DFT results

Task: estimate the r2SCAN+rVV10 result for a (001)-oriented ordered Mg$_{0.5}$Zn$_{0.5}$S surface in P$\bar{4}$m2, no. 115.
Answer: surface energy σ 0.85 J m⁻²

Q: What does r2SCAN give for Hf$_5$ScZr$_2$ in Fmm2, no. 42?
A: The volume-normalised absorption cross-section of a small spherical particle in water over 400–700 nm is 12 μm²/μm³ and the volume-normalised absorption cross-section of a small spherical particle in water over 700–1350 nm is 4.7 μm²/μm³.